HfRu₂Ge (space group Fm3̄m) by PBEsol => unit cell volume (Z = 4) 236.9 Å³
MgLiBi (space group P4/nmm) by PET-OMat-S (machine-learned potential) => unit cell volume 140.9 Å³, number of formula units Z 2
Ta4V5 (space group P-3m1) by HSE12s (remark: doubtful: it relaxed to a cell whose proportions differ from the given one's by over 8%) => unit cell volume (9 atoms) 138.5 Å³
TlPF6 (space group R-3m) by r²SCAN+rVV10 => unit cell volume (hexagonal axes, 24 atoms) 338.4 Å³
Li₅CuAl₂ (space group R3̄m) by r²SCAN => unit cell volume (hexagonal axes) 367.0 Å³, number of formula units Z 3
K₂BaO₂ (space group P3̄m1) by LDA => unit cell volume (Z = 1) 98.05 Å³
ordered Na₀.₅Li₀.₅YSe₂ (space group Cm) by r²SCAN => unit cell volume (16 atoms) 388.0 Å³
C22H18CuN10O14S4 (space group P-1) by r²SCAN+rVV10 => unit cell volume 738.3 Å³, number of atoms in the cell 69
CuAgZnSiS₄ (space group I4̄) by r²SCAN0 => unit cell volume 310.0 Å³, number of atoms in the cell 16
Zr₂Ni₃ (space group Cmcm) by r²SCAN => unit cell volume 300.0 Å³, number of atoms in the cell 20
ordered AgTa₀.₅Nb₀.₅S₃ (space group Pmc2₁) by PBE => unit cell volume 464.6 Å³, number of atoms in the cell 20
scheelite-type BaWO₄ (space group I4₁/a) by optPBE-vdW => unit cell volume (Z = 4) 415.0 Å³, volume per atom 17.29 Å³
Cd₂SnO₄ (space group Pbam) by PBE => unit cell volume (Z = 2) 184.9 Å³
ordered Al₀.₅In₀.₅GaO₃ (space group P3̄m1) by SevenNet-l3i5+D3(BJ) (machine-learned potential) => unit cell volume (10 atoms) 108.2 Å³
InAl₄As₃Sb₂ (space group Imm2) by PET-OMAD-S (machine-learned potential) => unit cell volume 526.4 Å³, number of formula units Z 2
SiP₂O₇ (space group P6₃/m) by r²SCAN => unit cell volume 232.0 Å³, number of formula units Z 2
AlN (space group P6̄m2) by LDA => unit cell volume 17.29 Å³, number of formula units Z 1, volume per atom 8.644 Å³
Ca₇Mg₂Sb₂Te₆ (space group P3̄m1) by r²SCAN+rVV10 => unit cell volume 530.9 Å³, number of formula units Z 1, volume per atom 31.23 Å³
HfAlB₄ (space group Pmmm) by PET-OMAD-S (machine-learned potential) => unit cell volume 55.02 Å³, number of formula units Z 1
RbK3Na2Li2Te4 (space group Fmm2) by r²SCAN => unit cell volume 1601 Å³, number of formula units Z 4, volume per atom 33.35 Å³
BaFePtP₂ (space group F222) by HSE06 => unit cell volume (20 atoms) 406.6 Å³
K₂Pd₂Se (space group I4/mmm) by r²SCAN => unit cell volume 259.2 Å³, number of formula units Z 2
LiNO₂ (space group Imm2) by PBEsol+D3(BJ) => unit cell volume (Z = 2) 78.63 Å³
Sc3SbTe2 (space group Immm) by r²SCAN+rVV10 => unit cell volume 302.3 Å³, number of formula units Z 2